Calculated properties

With the RPA on the volume (on PBEsol's orbitals), we obtain for rhombohedral NaBi(BO₃)₂ in R3̄ a volume by the RPA of 11.35 Å³ per atom.
Calculations on orthorhombic GaAl₂Sb₂As (100) in Imm2 (6.4 Å slab) with r2SCAN+D3(BJ) yield a calculated band gap of 0.4 eV.
With DFT (r2SCAN), we obtain for orthorhombic Zr₃Be₄ in Immm a volume of 15 Å³ per atom.
Calculations on orthorhombic ZrTiSi₄ in F222 with DFT (PBEsol) yield a formation energy of -0.6 eV per atom.